Simulation summary

A Be(Al) center in MgInAlTe4 (No. 82) (at the allowed chemical potentials that minimize its formation energy) was studied in r2SCAN+rVV10 with HSE06 band edges, where its formation energy E_f of the defect with charge 0 for a Fermi level at the top of the valence band equals 1.41 eV and its formation energy E_f of the defect with charge -1 for a Fermi level at the top of the valence band equals 1.52 eV.
A Sr(Ag) center in CaLaAgTe3 (No. 11) (at the allowed chemical potentials that minimize its formation energy) was studied in r2SCAN+rVV10 with HSE06 band edges, where its formation energy E_f of the defect with charge +1 for a Fermi level at the top of the valence band equals 1.95 eV and its formation energy E_f of the defect with charge 0 for a Fermi level at the top of the valence band equals 3.17 eV.
A V(F) center in Li2B6O9F2 (No. 9) (Wyckoff position 4a at (0.27, 0.36, 0.15), chemical potentials most favourable to the defect) was studied in r2SCAN with HSE06 band edges (remark: further charges may be stable), where its formation energy E_f of the defect with charge +1 for a Fermi level at the top of the valence band equals -3.57 eV, its formation energy E_f of the defect with charge 0 for a Fermi level at the top of the valence band equals 2.32 eV and its formation energy E_f of the defect with charge -1 for a Fermi level at the top of the valence band equals 9.46 eV.
A V(Te) center in BiIn3Te6 (No. 11) (Wyckoff position 2e (0.21, 0.25, 0.57), at the chemical potential limit most favorable to the defect) was studied in r2SCAN+rVV10 with HSE06 band edges (remark: further charges may be stable), where its formation energy E_f of the defect with charge 0 for a Fermi level at the top of the valence band equals 0.96 eV.
O on F's site in ScRhF6 (R-3) (in the growth that favours it most) was studied in r2SCAN with HSE06 band edges, where its formation energy E_f of the defect with charge 0 for a Fermi level at the top of the valence band equals 1.45 eV and its formation energy E_f of the defect with charge -1 for a Fermi level at the top of the valence band equals 4.14 eV.
Nd substituting for In in CrVO4-type indium phosphate (in the growth that favours it most) was studied in r2SCAN with HSE06 band edges, where its formation energy E_f of the defect with charge 0 for a Fermi level at the top of the valence band equals 1.11 eV.
Within r2SCAN+rVV10 with HSE06 band edges, Zr on Hf's site in HfS2 (P63/mmc) (in the growth that favours it most) is found to have a formation energy E_f of the defect with charge 0 for a Fermi level at the top of the valence band of 0.27 eV.
A C(O) center in 3R-silver aluminium oxide (assuming phase equilibrium with the bulk decomposition products) was studied in r2SCAN with HSE06 band edges, where its formation energy E_f of the defect with charge -2 for a Fermi level at the top of the valence band equals 14.92 eV.